r2SCAN meta-GGA predicts that orthorhombic InTi2B2 [#65] has a Ti-site Vzz of 3.09 ×10²¹ V/m², a η of the EFG at Ti of 0.29, an abs(CQ) for Ti of 18.5 MHz, a highest pure quadrupole resonance frequency of titanium of 3.93 MHz, an In-site Vzz of 2.10 ×10²¹ V/m² and a η of the EFG at In of 0.61. r2SCAN meta-GGA gives trigonal ordered ZrSb0.5As0.25P0.25 [#164] an optical absorption per unit volume of a small spherical particle in water between 400 and 700 nm of 13 μm²/μm³ and an optical absorption per unit volume of a small spherical particle in water between 700 and 1350 nm of 5.9 μm²/μm³. MACE-MPA-0 (machine-learned potential) gives Hf4CN3 [P4/mmm] a lowest Γ-point phonon frequency excluding acoustic modes (imaginary reported as negative) of 92.03 1/cm. r2SCAN meta-GGA gives Y3Pt7Ag2 [R-3m] a calculated bandgap energy of 0.00 eV.